First-principles data

formula	symmetry	system	functional	remark	result	expt.
TiMoSn₄	I4/mcm	-	r2SCAN	-	ε2^inter(0.5 eV) 28; ε2^inter(0.75 eV) 40; ε2^inter(1 eV) 45; ε2^inter(1.25 eV) 35; ε2^inter(1.5 eV) 26; ε2^inter(2 eV) 21	-
Rb₂Ag₄S₃	C2/m	Sr_Ag center, most favourable growth environment for this defect, position 4i, (x, y, z) = (0.48, 0, 0.87)	r²SCAN with HSE06 band edges	-	E_f(q = +1, EF = E_VBM) 0.96 eV; E_f(q = 0, EF = E_VBM) 1.88 eV; E_f(q = -1, EF = E_VBM) 3.08 eV	-
CoMo₂Sb₂O₁₀	C2/c	-	r²SCAN+U	-	stiffness coefficient c44 40.1 GPa; stiffness coefficient c55 31.5 GPa; stiffness coefficient c66 10.3 GPa; stiffness coefficient c15 4.6 GPa; stiffness coefficient c25 5.9 GPa; stiffness coefficient c35 0.8 GPa	-
Nb12AlSn3	Pmmm	-	r2SCAN	-	ΔEf -0.22 eV/atom	-
CBr4	C2/c	at 8 GPa	HSE06+BSE	-	binding energy Eb of the lowest-energy direct exciton 0.775 eV; real part of the complex refractive index at 589 nm with excitonic effects 2.332	CBr4 (monoclinic, C2/c) at ambient pressure: refractive index = 1.726 (at 589 nm, greatest principal value)
LiTl₂AlCl₆	Fm3̄m	-	SevenNet-0 (machine-learned potential)	-	mean atomic volume 24.5 Å3/atom	-
MoNiP₂	P6₃/mmc	-	HSE06+SOC	-	Seebeck coefficient S (undoped, DOS scattering, 600 K) 13 uV/K; Seebeck coefficient S (undoped, DOS scattering, 900 K) 17 uV/K	-
CaBi₆V₄O₂₀	P1̄	Hᵢ center, under the most favorable growth conditions for the defect	r²SCAN with HSE06 band edges	-	E_f(q = +1, EF = E_VBM) -1.72 eV; E_f(q = 0, EF = E_VBM) 1.18 eV	-
V₂MoS₅Te	P3m1	-	SOGGA	doubtful: it includes the strain energy of another functional's geometry	ΔEf -0.84 eV/atom	-
FeCo₅Al₆	Cmmm	-	PBEsol	-	ΔEf -0.59 eV/atom	-
3R-Lu₂CCl₂	-	holes in the valence band	HSE06+SOC	-	maximum PF/τ at 300 K 26 ×10¹⁰ W/(m K² s); maximum PF/τ at 600 K 68 ×10¹⁰ W/(m K² s); maximum PF/τ at 900 K 85 ×10¹⁰ W/(m K² s)	-
Mg₂CrTaN₄	P2/m	under uniaxial strain of +1.5% in the [100] direction, other dimensions fixed	PBEsol+DMFT	-	maximum long-time d-shell magnetic moment in the paramagnetic phase 2.859 μB; instantaneous d-shell moment (maximum over sites) 3.080 μB	-
Zr₅Al	Cm	-	r2SCAN	-	ε2^inter(3 eV) 18; ε2^inter(5 eV) 7.0	-
tsumgallite (gallium oxyhydroxide)	-	300 K	r2SCAN	-	median mean free path Λ of thermal energy carriers 41 nm; v_median of heat-carrying phonons 3.5 km s⁻¹; median lifetime of the phonons responsible for heat conduction 9.5 ps	-
Ni₀.₉₁₇Ca₀.₀₈₃Nb₂O₆	Pbcn	random substitutional alloy	r²SCAN+U	-	mean absolute spin magnetic moment within Ni atomic spheres 1.71 μB	-
Co₅Ga₄Al	P4/mmm	-	r2SCAN	-	PDOS(EF) of cobalt 3d orbitals per eV per atom of Co 0.45; PDOS(EF) of gallium 4s orbitals per eV per atom of Ga 0.010; PDOS(EF) of gallium 4p orbitals per eV per atom of Ga 0.11; PDOS(EF) of aluminum 3p orbitals per eV per atom of Al 0.11	-
GeSiS₃	P2₁/c	S_Ge center, under the most favorable growth conditions for the defect	r²SCAN+rVV10 with HSE06 band edges	further charges may be stable	E_f(q = -4, EF = E_VBM) 8.40 eV	-
CaY₂O₄	Pnma	-	r2SCAN	-	electron effective mass along b 0.76 m_0; me* along c 0.92 m_0; conduction-band effective mass along a 1.4 m_0	-
Er₅Ga₃ on 4H-SiC(0001)	-	-	r2SCAN	-	interfacial energy per unit area (γ_int) 1.26 J/m²	-
SbAlB₂P₄	Pm	in the unit cell of GaAlB₂P₄	PET-OMat-S (machine-learned potential)	-	minimum optical phonon frequency ω_min at the Γ point (imaginary modes negative) 59.08 cm⁻¹	-
TlSr₄Al₂O₉	I4/mmm	-	r2SCAN	-	unscreened intraband plasma energy 1.79 eV; minimum unscreened plasma energy over polarizations 0.05 eV; ħω of the lowest plasmon 1.18 eV; width of the transparent region above the plasmon frequency 0.67 eV; fraction of incident sunlight absorbed by an opaque specimen 84 %; daylight transmittance of a 10 nm film 89 %	-
SiMgBOxNy glass (Si:Mg:B = 74:18:8, O:N = 85:15)	-	-	r²SCAN+rVV10	a learned potential made the glass; the cells have voids	average BEC of B 2.00 e; average BEC of Mg 2.04 e; average BEC of N -1.98 e; average BEC of O -1.72 e; average BEC of Si 3.23 e	-
Ni₈As₂P	C2/m	-	HSE06	-	ΔEf -0.33 eV/atom	-
Ti₃SnO₈(100) surface	Cmmm	-	band alignment in G0W0 (on r²SCAN's bands)	edges about 0.5 eV deeper on a face of like energy	G0W0 ionization potential of the most stable surface 8.06 eV; G0W0 electron affinity of the most stable surface 4.60 eV	-